DFT results

Calculations on MgBa3Si2 in Ibam with r2SCAN meta-GGA yield a mean force-constant self-term for Ba of 51 N/m, a mean force-constant self-term for Mg of 54 N/m and a mean force-constant self-term for Si of 61 N/m.
With r2SCAN meta-GGA, we obtain for Ir8CaSr3 in R3m a ρλ product along the least favorable axis of 21.0 ×10⁻¹⁶ Ω m² and a charge-current spin polarization Pj of 24 %.
With DFT (PBEsol), we obtain for Ti2AgAl8 in P4/mmm an enthalpy of formation of -0.23 eV atom⁻¹.
Calculations on mobile electrons in AlInSb2 in I-42d with HSE06+SOC yield a peak relaxation-time-normalized power factor at 300 K of 15 ×10¹⁰ W/(m K² s), a peak relaxation-time-normalized power factor at 600 K of 53 ×10¹⁰ W/(m K² s) and a peak relaxation-time-normalized power factor at 900 K of 99 ×10¹⁰ W/(m K² s).
With r2SCAN+rVV10 and r2SCAN, we obtain for Cd2Zn2Te3Se in C2 a highest thickness-shear piezoelectric coupling K² of 0.2 %, a maximum effective transverse piezoelectric stress constant of a clamped thin film of 0.07 C m⁻² and a maximum piezoelectric energy-harvesting figure of merit (FOM) of 0 GPa.
Calculations on AlGaSb2 in I-42d with r2SCAN and r2SCAN+rVV10 (remark: signs depend on the cell's orientation) yield a linear electro-optic coefficient r63 of -3.01 pm/V and a linear electro-optic coefficient r41 of -2.99 pm/V.
With r2SCAN meta-GGA, we obtain for Y3Mg3Ir2Ag in P-62m a spectral width of the hyperbolic regime of 0.00 eV and an average interband dielectric loss factor ε″ over the 800–2500 nm band of 43.
With r2SCAN+U, we obtain for GaZrMoO6 in P42nm a shear modulus of 100 GPa, a Young's modulus (Y) of 261 GPa, a Poisson's ratio of 0.31, a ρ of 5.75 g/cm^3, a hydrostatic bulk modulus of 222 GPa and an elastic anisotropy index Aᵁ of 0.98.
With r2SCAN meta-GGA, we obtain for olivine-type ScLiSiO4 a shear modulus of 70 GPa and a Young's modulus (Y) of 174 GPa.
Calculations on Ba8Pt3Ag in R-3m with r2SCAN+rVV10 yield a total spin magnetic moment with spin-orbit coupling of 0.41 μB per formula unit.
Calculations on Rh2MgLaSi2 in P-3m1 with r2SCAN meta-GGA yield a shear modulus of 63.9 GPa, a Young's modulus (Y) of 162 GPa, a Poisson's ratio of 0.27, a ρ of 6.48 g/cm^3, a hydrostatic bulk modulus of 114 GPa and an elastic anisotropy index Aᵁ of 0.50.
With r2SCAN meta-GGA, we obtain for Cu2PtMn in P4/mmm a magnetization M of 1.17 Bohr magnetons per atom.